First-principles data

## scandium manganese nickel oxide Sc2MnNiO6 (P21/c, no. 14)
PET-OMat-S (machine-learned potential) results
remark: not the ground state
unit cell volume (20 atoms): 203.7 Å³

## TiSHCl (R3m)
rev-vdW-DF2 results
unit cell volume (hexagonal axes): 174.4 Å³
number of formula units Z: 3

## silver bismuth telluride AgBiTe2 (R3m, no. 160)
DFT-PBEsol results
unit cell volume (hexagonal axes, Z = 3): 430.0 Å³

## Y3Na3Se5S (Cm, no. 8)
DFT-r2SCAN results
unit cell volume (24 atoms): 602.5 Å³

## lutetium ruthenium phosphide LuRu2P2 (I4/mmm, no. 139)
DFT-PBEsol results
unit cell volume: 149.0 Å³
number of atoms in the cell: 10

## manganese silver nitride Mn3AgN (P-4m2, no. 115)
DFT-PBEsol results
unit cell volume: 57.95 Å³
number of atoms in the cell: 5
volume per atom: 11.59 Å³

## Pt2AsTe (P-6m2, no. 187)
DFT-HSE06 results
unit cell volume (4 atoms): 78.65 Å³

## zincblende ZnS (F-43m, no. 216)
DFT-PBE results
unit cell volume (8 atoms): 161.7 Å³
volume per atom: 20.22 Å³

## HgZn2Cd2MgO6 (Cm, no. 8)
DFT-PBEsol results
unit cell volume (Z = 2): 337.3 Å³

## InAl3As2Bi2 (P3m1, no. 156)
DFT-r2SCAN results
unit cell volume: 228.9 Å³
number of formula units Z: 1
volume per atom: 28.61 Å³

## Mg3Cd2O5 (C2/m)
DFT-HSE06 results
unit cell volume (20 atoms): 217.5 Å³
volume per atom: 10.88 Å³

## palladium platinum nickel telluride PdPtNi2Te8 (C2/m, no. 12)
HSE06+D3(BJ) results
unit cell volume (Z = 2): 527.4 Å³

## hcp Sc (P63/mmc, no. 194)
HISS results
unit cell volume (2 atoms): 51.43 Å³

## InAlPAs (P3m1)
DFT (LDA) results
unit cell volume: 94.25 Å³
number of atoms in the cell: 4
volume per atom: 23.56 Å³

## W-Ru-Al compound W2Ru3Al (P4/mmm, no. 123)
DFT-HSE06 results
unit cell volume (Z = 1): 84.46 Å³

## ZrHfGeSiO8 (I-4, no. 82)
PET-MAD-S 1.6+D3(BJ) (machine-learned potential) results
unit cell volume: 240.3 Å³
number of atoms in the cell: 24